Computed values

Ge2TeSe [Pm]; r2SCAN+rVV10; vibrational free energy at 50 K: 20 meV per atom; vibrational free energy at 100 K: 13 meV per atom; vibrational free energy at 200 K: -14 meV per atom; vibrational free energy at 298 K: -53 meV per atom; vibrational free energy at 600 K: -217 meV per atom; vibrational free energy at 1000 K: -494 meV per atom
Li2SO4·H2O [P21]; r2SCAN; vibrational free energy at 50 K: 136 meV per atom; vibrational free energy at 100 K: 134 meV per atom; vibrational free energy at 200 K: 127 meV per atom; vibrational free energy at 298 K: 115 meV per atom; vibrational free energy at 600 K: 48 meV per atom; vibrational free energy at 1000 K: -88 meV per atom